Calculated properties

HSE06 run on Ag6TeO6 (R-3) (remark: doubtful: it relaxed to a cell whose proportions differ from the given one's by over 8%) finished: volume = 15 Å³/atom
r2SCAN run on tetragonal KBe4Sb3 (P4/mmm) finished: volume = 22 Å³/atom
MS2 run on chalcopyrite magnesium germanium phosphide, P = 4.5 GPa finished: volume = 21 Å³/atom
PBEsol run on hexagonal Y3CoZn2Al3 (P-62m) finished: volume = 19 Å³/atom
MACE-MPA-0 (machine-learned potential) run on tetragonal CuNiBi2In8 (I4/mmm) finished: volume = 27 Å³/atom
r2SCAN run on CuAlSi (P63/mmc) finished: volume = 14 Å³/atom
PBEsol run on tetragonal Au2ZnSiTe4 (I-4) finished: volume = 29 Å³/atom
r2SCAN run on monoclinic Hf4Co2In5 (P2/m) finished: volume = 20 Å³/atom
PBEsol run on Ra2YPO6 (Fm-3m) finished: volume = 13 Å³/atom
r²SCAN+rVV10 run on monoclinic Sb3AsTe3 (P21/m) finished: volume = 31 Å³/atom
r2SCAN run on SrTeF6 (P21/c) finished: volume = 15 Å³/atom
r2SCAN run on MnAlF7 (Imma) finished: volume = 12 Å³/atom
MACE-MPA-0 (machine-learned potential) run on cubic WMnMoAl (F-43m) finished: volume = 14 Å³/atom
r2SCAN run on hexagonal BaPtCu (P-6m2) finished: volume = 25 Å³/atom
PBEsol run on dolomite-type BaB2SnO6, ε_biax = -1.5% in the (0001) plane finished: volume = 13 Å³/atom
LDA run on CuAu-type LiBi finished: volume = 22 Å³/atom